formula  space group  case  theory  remark  result
Cd$_4$SnS$_5$(001) slab  I4/mmm  13.6 Å film  SOGGA  doubtful  work function φ 4.23 eV
NbMo$_5$  P-3m1  -  HSE06 hybrid DFT  -  calculated energy gap 0.00 eV
NH4InI3  Pmm2  -  r2SCAN+rVV10  -  n(In 5p) per atom summed over filled states 1.1; centre of gravity of the occupied In 5p states with respect to the Fermi energy -3.89 eV; n(I 5p) per atom summed over filled states 5.4; centre of gravity of the occupied I 5p states with respect to the Fermi energy -2.84 eV
KNa4BiO5  C2/m  -  r2SCAN shifted to the HSE06 gap  -  calculated excess of the optical onset over the energy gap 0.24 eV; photon energy hν at the 10 per micron onset of direct absorption 3.12 eV; 589 nm absorption coefficient due to k-conserving transitions 0.00 per μm; theoretical maximum power conversion efficiency of a 0.5 μm thick solar cell from direct absorption 10.5 %
Zr$_4$Ir$_3$Pt  Pm  -  r2SCAN meta-GGA  -  bare intraband plasma frequency ħω_p 3.42 eV; minimum principal-axis bare plasma energy ħω_p,min 3.09 eV; energy of the lowest-lying plasmon 13.71 eV; total solar absorptance of an opaque surface 45 %; luminous transmittance of a 10 nm thick film 22 %; width of the photon-energy range with hyperbolic dispersion 0.00 eV
CaMgGeO$_4$  Pnma  electron transport  r2SCAN with spin–orbit coupling  -  maximum PF/τ at room temperature 2.7 ×10¹⁰ W/(m K² s); maximum PF/τ at 600 K 7.6 ×10¹⁰ W/(m K² s); maximum PF/τ at 900 K 14 ×10¹⁰ W/(m K² s)
Ba$_5$Ga$_2$Al$_3$Sn(10-10) slab  P-6m2  Al termination above Ba$_2$Sn  r2SCAN meta-GGA  -  work function φ 2.71 eV
ZnInON  Pca2$_1$  -  r2SCAN+rVV10  -  calculated E$_g$^dir 0.49 eV
zinc chromate  Cmcm  hole transport  HSE06 with spin–orbit coupling  -  maximum PF/τ at room temperature 5.9 ×10¹⁰ W/(m K² s); maximum PF/τ at 600 K 22 ×10¹⁰ W/(m K² s); maximum PF/τ at 900 K 37 ×10¹⁰ W/(m K² s)
cubic barium plumbate  -  -  HISS  doubtful  calculated minimum direct energy gap 1.491 eV
N-terminated Ta$_2$N (−12−11) with an Al (001) overlayer  -  -  r2SCAN+rVV10  -  film–substrate separation 0.99 Å
CsAlTe$_2$  C2/c  -  SevenNet-l3i5 (machine-learned potential)  -  G$_{VRH}$ 3.07 GPa; VRH Young's modulus 8.12 GPa; Poisson's ratio from the Hill-averaged bulk and shear moduli 0.321; isotropic aggregate V$_P$ 1.726 km/s; S-wave velocity of the polycrystalline material 0.887 km/s; Debye temperature Θ$_D$ from the average sound velocity 83.72 K